Q: What does the RPA on formation and cohesion (on r2SCAN's orbitals) give for SrAl2As2O7 (R-3) (remark: from grey As)?
A: The formation energy by the RPA is -2.61 eV per atom.

Task: estimate the the RPA on formation and cohesion (on r2SCAN's orbitals) result for cubic antiperovskite Ca3SbN.
Answer: formation energy by the RPA -1.20 eV per atom and cohesive energy by the RPA 3.63 eV per atom

Q: What does the RPA on formation and cohesion (on r2SCAN's orbitals) give for TlSbTe2 (R-3m)?
A: The formation energy by the RPA is -0.22 eV per atom and the cohesive energy by the RPA is 2.57 eV per atom.

Task: estimate the the RPA on formation and cohesion (on r2SCAN's orbitals) result for Fe2CoSn (F-43m) (remark: from ferromagnetic hcp Co and white Sn).
Answer: formation energy by the RPA 0.042 eV per atom

Task: estimate the the RPA on formation and cohesion (on r2SCAN's orbitals) result for Nb3Al2 (I4/mmm).
Answer: formation energy by the RPA -0.205 eV per atom and cohesive energy by the RPA 5.67 eV per atom

Q: What does the RPA on formation and cohesion (on r2SCAN's orbitals) give for Ruddlesden-Popper Sr2CoO4 (remark: from ferromagnetic hcp Co)?
A: The formation energy by the RPA is -2.239 eV per atom.

Q: What does the RPA on formation and cohesion (on r2SCAN's orbitals) give for CoAlS3 (Pnma) (remark: from ferromagnetic hcp Co)?
A: The formation energy by the RPA is -0.83 eV per atom.

Q: What does the RPA on formation and cohesion (on r2SCAN's orbitals) give for Ba2Ca2Sb2O (I4/mmm)?
A: The formation energy by the RPA is -1.86 eV per atom and the cohesive energy by the RPA is 3.95 eV per atom.